{"formula": "AuLaOS", "sg": "Cmme", "xc": "DFT (LDA)", "unit cell volume (Z = 4) [Å³]": 292.6}
{"formula": "ilmenite-type ZnSnO3", "sg": "R-3", "xc": "PBE+D3(BJ)", "unit cell volume (hexagonal axes, 30 atoms) [Å³]": 349.0}